Computed values

rock-salt potassium chloride by B3LYP -> ν$_{TO}$(Γ) 127 cm^-1; vs lab value: zone-centre TO phonon 142 cm⁻¹ (infrared reflectivity oscillator fit)
perovskite KCoF3 [Pm-3m] by revPBE+D3 (remark: the highest polar mode's) -> ν$_{TO}$(Γ) 381 cm^-1
inverse spinel magnesium ferrite [Imma] by HSE06+D3 (remark: D3 may have made this false; the highest polar mode's) -> ν$_{TO}$(Γ) 712 cm^-1